Simulation summary

ScPb2TaO6 (No. 123) (at 8 gigapascals) was studied in DFT-PBEsol (remark: doubtful), where its me* equals 0.42 mₑ.
Ni3Au2In2 (No. 166) was studied in DFT-r2SCAN, where its density of states N(E) averaged over approximately EF ± 0.2 eV equals 0.549 states/eV per atom.
Within r²SCAN+rVV10, Sr2AuP2 (No. 12) is found to have an average Bader charge of Sr of 1.42 e, an average Bader charge of Au of -0.65 e and an average Bader charge of P of -1.10 e.
Within DFT-r2SCAN, Mn2Ge (No. 194) is found to have a Vzz at the Ge nucleus of -3.73 ×10²¹ V/m², a ηQ(Ge) of 0.91, a Ge NQCC (absolute value) of 17.7 MHz and a highest ν_NQR(Ge) of 2.74 MHz.
FrTaSiS5 (No. 2) was studied in r²SCAN+rVV10 shifted to the HSE06 gap, where its calculated absorption onset energy minus bandgap equals 0.12 eV, its threshold energy for direct absorption of 10 per micrometer equals 1.97 eV and its ideal solar cell efficiency for a 0.5 μm thick absorber with direct absorption only equals 26.8 %.
Within DFT-r2SCAN, NaY7C4 (No. 187) is found to have an atomic volume of 23.7 Å^3/atom.
Zn_Sc in ZnSc2O4 (No. 227) was studied in r²SCAN with HSE06 band edges (remark: further charges may be stable), where its no. of unpaired electrons for defect charge 0 equals 1 and its no. of unpaired electrons for defect charge -1 equals 0.00.
Fe_Cd in BiCdS2Br (No. 12) (Wyckoff position 2a (0, 0, 0)) was studied in r²SCAN with HSE06 band edges, where its ZPL position for electron capture by a center of charge +1 equals 1.42 eV, its dFC (electron capture, initial charge state +1) equals 0.38 eV, its ⟨ħω⟩ (e⁻ capture, initial q = +1) equals 22 meV, its lower bound on the Huang–Rhys factor S for electron capture in charge state +1 equals 17.0, its classical activation energy for non-radiative electron capture by a centre of charge +1 equals 0.72 eV and its luminescence peak if a centre of charge +1 captures an electron radiatively equals 1.04 eV.
Na2LaScTe4 (No. 10) was studied in PET-OMat-S (machine-learned potential), where its bulk modulus K equals 29 GPa.
LaCuTe2 (No. 10) was studied in r²SCAN+rVV10, where its average Bader charge of La equals 1.67 e, its average Bader charge of Cu equals 0.18 e and its average Bader charge of Te equals -0.93 e.
Ca4CuAu3Ga2 (Cm) was studied in DFT-PBEsol, where its calculated E_gap equals 0.00 eV.
Within DFT-HSE06, CaW2O6 (No. 1) is found to have a calculated E_gap of 0.00 eV.
Y5AgZn4 (P4/mmm) was studied in DFT-r2SCAN, where its ρλ figure of merit along the worst transport axis equals 18.9 ×10⁻¹⁶ Ω m².
RbICl (No. 1) (keeping the KICl lattice) was studied in DFT-HSE06, where its calculated minimum direct band gap equals 2.959 eV.
Within r²SCAN+U, FeInNpO6 (No. 102) is found to have an effective hole mass parallel to the ab plane of 22 mₑ.
Within r²SCAN+U+rVV10, Co2FeCl6 (Ibam) is found to have a Co–Cl nearest-neighbor distance of 2.27 Å and a Fe–Cl nearest-neighbor distance of 2.32 Å.
Within DFT-r2SCAN, BaSr2Fe2N4 (No. 71) is found to have a Fe–N nearest-neighbor distance of 1.73 Å, a Sr–N nearest-neighbor distance of 2.61 Å and a Ba–N nearest-neighbor distance of 2.80 Å.
Within HSE06 with spin–orbit coupling, hole transport in Sr2Si5N8 (No. 31) is found to have a highest power factor normalised by the relaxation time at 300 K of 9.9 ×10¹⁰ W/(m K² s), a highest power factor normalised by the relaxation time at 600 K of 21 ×10¹⁰ W/(m K² s) and a highest power factor normalised by the relaxation time at 900 K of 28 ×10¹⁰ W/(m K² s).
ScZr2N3 (No. 71) was studied in DFT-r2SCAN, where its plasma frequency along the a axis equals 7.4 eV, its b-axis plasma energy equals 7.3 eV and its Drude plasma energy ħω_p in the c direction equals 6.0 eV.
H_i in Cd5TeSe4 (No. 156) was studied in r²SCAN+rVV10, against HSE06's band edges, where its acceptor ionization energy ΔEA from the valence band edge equals 0.84 eV and its H⁺ interstitial formation energy at the valence band edge equals 1.27 eV.
Cs2LiNp2S6 (No. 12) was studied in r²SCAN+rVV10, where its on-site magnetic moment m_Np equals 2.67 μ_B.
Within DFT (LDA), Sc2SSe2 (No. 160) is found to have an atomic volume of 21.8 Å^3/atom.
Within DFT-r2SCAN, ScRuPdIn (F-43m) is found to have a Sc 3d partial density of states at the Fermi level per eV per Sc atom of 0.25, a Ru 4d partial density of states at the Fermi level per eV per Ru atom of 0.35, a Pd 4d partial density of states at the Fermi level per eV per Pd atom of 0.18, an In 5s partial density of states at the Fermi level per eV per In atom of 0.008 and an In 5p partial density of states at the Fermi level per eV per In atom of 0.20.
Within r²SCAN+U, Sr2VO(PO4)2 (No. 9) is found to have a calculated minimum vertical gap between the valence and conduction bands of 1.41 eV and a calculated band gap in the presence of spin-orbit coupling of 1.41 eV.
Within r²SCAN+rVV10 with HSE06 band edges, rhombohedral BaTiO3(11-20)/tetragonal CuBSe2(101) is found to have a VBO (BaTiO3 relative to CuBSe2) of -3.07 eV and a CBO (BaTiO3 relative to CuBSe2) of -1.74 eV.
Within r²SCAN+rVV10 shifted to the HSE06 gap, Pb5SeS4 (No. 12) is found to have a calculated absorption onset energy minus bandgap of 0.15 eV, a threshold energy for direct absorption of 10 per micrometer of 1.93 eV, a direct-transition absorption coefficient α(589 nm) of 14 per μm and an ideal solar cell efficiency for a 0.5 μm thick absorber with direct absorption only of 22.8 %.
Within HSE06 with spin–orbit coupling, hole transport in Ba3SnTeS4 (No. 63) is found to have a Seebeck coefficient (1e+18 cm⁻³ doping, 900 K) of 745 uV/K, a Seebeck coefficient (1e+19 cm⁻³ doping, 900 K) of 546 uV/K, a Seebeck coefficient (1e+20 cm⁻³ doping, 900 K) of 349 uV/K and a Seebeck coefficient (1e+21 cm⁻³ doping, 900 K) of 152 uV/K.
BaMg4Ag2 (No. 166) was studied in DFT-r2SCAN, where its Ba 5d partial density of states at the Fermi level per eV per Ba atom equals 1.02 and its Ag 4d partial density of states at the Fermi level per eV per Ag atom equals 0.029.
Within DFT-HSE06, amorphous Ta44Al26Si20Ti10 oxide (remark: a learned potential made the glass) is found to have a calculated gap with tail states of 4.685 eV.
Within DFT (LDA), Bi2SbAsS6Se2 (No. 1) (remark: doubtful: it includes the strain energy of another functional's geometry) is found to have a ΔHf of -0.08 eV atom⁻¹.
Within DFT-r2SCAN, Ni3Pd4Cu2 (C2/m) is found to have an average Bader charge of Ni of 0.25 e, an average Bader charge of Pd of -0.26 e and an average Bader charge of Cu of 0.13 e.
a monoclinic Co2Al9(101) contact on cubic Rb2Te(111) was studied in r²SCAN+rVV10 with HSE06 band edges (remark: this method failed a lab check: a barrier's change between two metals on one substrate), where its φBn equals 0.33 eV and its φBp equals 2.19 eV.